* Li3H3I2ClBr3 (Cm), +1% biaxial strain in the (001) plane, other dimensions held: r²SCAN lowest optical phonon frequency at Γ (imaginary shown as negative) 29.69 cm-1, ε_∞ (isotropic average) 2.772, mean long-wavelength refractive index 1.665
* HfTi3Sb2As2 (P3m1, #156): r²SCAN unscreened plasma energy of the conduction electrons 2.20 eV, minimum Drude plasma frequency over polarization directions 1.88 eV, lowest plasmon energy 19.01 eV, α_s (opaque sample) 48 %, fraction of daylight transmitted by a 10-nm-thick film 27 %, width of the energy range where the principal components of Re ε differ in sign 0.00 eV
* Cu2HgSiSe3S (Cm, #8): HSE06 computed E_g (direct) 1.08 eV, computed E_g^SOC 1.04 eV
* Ba3AgTa2O9 (C2/m, #12): HSE06 computed bandgap 1.87 eV
* CaIn2P2 (R-3m, #166): r2SCAN+rVV10 (remark: without LO-TO splitting) highest optical phonon frequency at Γ 289 cm-1
* MnPt8Zn2 (C2/m, #12): r²SCAN absolute local spin moment on Mn including SOC 4.04 μ_B
* FeB2 (Pnma, #62): r²SCAN energy separation ΔE to the next valence band 0.00 eV
* K4PbPu3O12 (R-3): r2SCAN+U maximum local spin magnetic moment μ_spin within a sphere 1.97 μ_B
* magnesite (MgCO3), oxygen-site fluorine (FO): DD-RSH-CAM charge-state transition level (+/0) referenced to the VBM 5.99 eV, charge-state transition level (+/0) under the CBM 4.15 eV, charge-state transition level (0/-) referenced to the VBM 7.16 eV, charge-state transition level (0/-) under the CBM 2.98 eV
* Li2CaGeO4 (I-42m, #121): HSE06 computed bandgap 6.21 eV
* PbFCl-type SrClF: r²SCAN Sr c-axis RMS displacement at 298 K 0.098 angstrom, √⟨u_⊥c²⟩ of Sr at 298 K 0.089 angstrom, Cl c-axis RMS displacement at 298 K 0.108 angstrom, √⟨u_⊥c²⟩ of Cl at 298 K 0.112 angstrom, F c-axis RMS displacement at 298 K 0.106 angstrom, √⟨u_⊥c²⟩ of F at 298 K 0.100 angstrom
* (0001) rhombohedral BS surface, outermost layer S, subsurface B, from the bulk band edges: r2SCAN+rVV10 E_vac − E_VBM 5.24 eV
* Ca2LaCu2GaO7 (Ima2, #46): r²SCAN electron m* (∥ c) 0.71 m_0, electron effective mass along b 0.72 m_0, electron effective mass along [100] 11 m_0
* HfZrON2 (I4mm, #107): r2SCAN shifted to the HSE06 gap ordinary index n_o at 589 nm (E ⊥ c) 2.42, refractive index n in the crystallographic c direction at λ = 589 nm 2.09
* non-crystalline Ta–Sc–O (26.3 at.% Ta, 3.2 at.% Sc and 70.5 at.% O): r2SCAN+rVV10 (remark: a learned potential made the glass) 300 K min. thermal conductivity (Cahill-Pohl) 0.78 W/mK, high-temperature k_min from the Cahill model 0.84 W/mK, longitudinal wave velocity 4.06 km s⁻¹, transverse speed of sound 2.28 km s⁻¹
* Ag2Ga2TeS3 (C2, #5), sulfur-site fluorine (FS), growth environment most conducive to this defect, lattice site 4c (0.25, 0.71, 0.7): r2SCAN with HSE06 band edges defect formation energy of the +1 charge state for E_F at the valence band edge 0.04 eV, defect formation energy of the 0 charge state for E_F at the valence band edge 1.74 eV, defect formation energy of the -1 charge state for E_F at the valence band edge 3.07 eV
* MoSi2-type FeAl2 (I4/mmm): r²SCAN computed bandgap 0.00 eV
* Hg2GeO4 (Fddd, #70), p-type transport: r2SCAN + SOC (remark: The undoped crystal's own electrons and holes change the coefficient by 10 μV/K or more up to 10¹⁸ per cm³ at 900 K, and the second set's often at heavier doping and lower temperature too. Those values hang on the gap, and on giving electrons and holes the same relaxation time. r2SCAN usually makes a gap too narrow. HSE06 gives these bands a gap of 2.47 eV) Seebeck coefficient at 600 K and a carrier concentration of 1e+18 cm⁻³ 841 uV/K, Seebeck coefficient at 600 K and a carrier concentration of 1e+19 cm⁻³ 643 uV/K, Seebeck coefficient at 600 K and a carrier concentration of 1e+20 cm⁻³ 444 uV/K, Seebeck coefficient at 600 K and a carrier concentration of 1e+21 cm⁻³ 246 uV/K
* I-43d Bi4Ge3O12 (110)/R-3c LaAlO3 (10-14) interface, lattice match 2: r2SCAN+rVV10 work of separation 1.32 J/m², minimum interfacial distance 1.85 angstrom, interfacial dipole -1.01 eV
* La5Si2B8 (P4/mbm, #127): r²SCAN mean Bader atomic volume of lanthanum 21.8 Å3, mean Bader atomic volume of silicon 28.4 Å3, mean Bader atomic volume of boron 10.6 Å3
* AuCu I, -4.5% equibiaxial strain in (100), other strain components zero: r2SCAN+SOC density of states within about 0.2 eV of the Fermi energy 0.254 states/eV per atom, mean Fermi speed 11.66 10⁵ m/s, strain-induced change in total energy 73.62 meV per atom, average in-plane stress (σ_xx + σ_yy)/2 (tensile > 0) -20.11 GPa
* PbH3BrClF (Pnma): r2SCAN+rVV10 conduction-band effective mass 1.63 m_0
* Mg2NiRh (Fm-3m, #225): r²SCAN E_form -0.32 eV per atom
* K3Tl2Br5 (C2/m): r2SCAN + SOC valence-band spin splitting 0.00 meV, linear-in-k valence-band spin-splitting parameter 0.00 eV Å, spin splitting of the conduction band 0.00 meV, spin-splitting strength α in the conduction band 0.00 eV Å